First-principles data

mBEEF gives the (110) surface of HfTiTaPd [P4mm] (6.8 Å film) (remark: doubtful: it includes the strain energy of another functional's geometry) a surface energy per unit area of 2.06 J m⁻².

r²SCAN predicts that the (11-1) surface of chromium tantalate (CrTaO4) [#13] has a surface energy per unit area of 1.29 J m⁻².

r²SCAN predicts that the (221) surface of CsCl-type TiFe (ISPIN = 1) has a surface energy per unit area of 3.25 J m⁻².

SevenNet-0 (machine-learned potential) predicts that the (10-10) surface of β1-potassium hexafluorouranate(IV) (t_film = 22.7 Å) has a surface energy per unit area of 0.29 J m⁻².

r²SCAN gives the (11-2) surface of La2Al7 [#12] a surface energy per unit area of 0.89 J m⁻².

r²SCAN gives the (110) surface of NaAuO2 [Cmcm] (ending in Na over 2 O) a surface energy per unit area of 0.24 J m⁻².

r²SCAN gives the (211) surface of V3Te [#223] a surface energy per unit area of 1.83 J m⁻².

r²SCAN gives the (311) surface of CuGa5O8 [#216] a surface energy per unit area of 0.99 J m⁻².

r²SCAN predicts that the (01-13) surface of Fe7Co2 [#164] has a surface energy per unit area of 2.61 J m⁻².

r²SCAN predicts that the (110) surface of Ti2PdCu2 [#129] has a surface energy per unit area of 1.83 J m⁻².

GGA-PBEsol gives the (100) surface of magnesium tin nitride (MgSnN2) [#33] (t_film = 8.9 Å) a surface energy per unit area of 1.67 J m⁻².

r²SCAN gives the (112) surface of FeCoIr2 [I-4m2] a surface energy per unit area of 2.20 J m⁻².

r2SCAN+rVV10 gives the (101) surface of Cs3BiTe3 [Pnma] a surface energy per unit area of 0.21 J m⁻².

r²SCAN predicts that the (001) surface of HfV2 [I4122] (ending in half a plane of V over Hf) has a surface energy per unit area of 2.09 J m⁻².

r²SCAN predicts that the (0001) surface of W6Re2AuC7 [P-6m2] has a surface energy per unit area of 1.82 J m⁻².

r²SCAN predicts that the (102) surface of ordered Sn0.1Si0.9 [#4] has a surface energy per unit area of 1.20 J m⁻².

r²SCAN gives the (100) surface of Cu2GeO3 [#36] a surface energy per unit area of 0.46 J m⁻².

r2SCAN+rVV10 predicts that the (11-20) surface of Cs6O(NO3)(N3)3 [#167] (remark: perhaps lowered by a distortion) has a surface energy per unit area of 0.19 J m⁻².

r²SCAN gives the (210) surface of Ca6ZrS8 [#225] a surface energy per unit area of 0.79 J m⁻².

r²SCAN gives the (01-2) surface of scandium disilicate (Sc2Si2O7) [#2] (remark: perhaps lowered by a distortion) a surface energy per unit area of 0.78 J m⁻².

MS-PBEl gives the (110) surface of Hf2ZnIn [#123] (t_film = 6.4 Å) (remark: doubtful: it includes the strain energy of another functional's geometry) a surface energy per unit area of 1.55 J m⁻².

r2SCAN+rVV10 predicts that the (110) surface of chalcopyrite cadmium germanium arsenide [#122] has a surface energy per unit area of 0.70 J m⁻².

GGA-PBEsol gives the (210) surface of NiPt3Si4 [#6] (ISPIN = 1) a surface energy per unit area of 1.62 J m⁻².

r²SCAN gives the (101) surface of Na2ZnSiS4 [#82] (remark: perhaps lowered by a distortion) a surface energy per unit area of 0.41 J m⁻².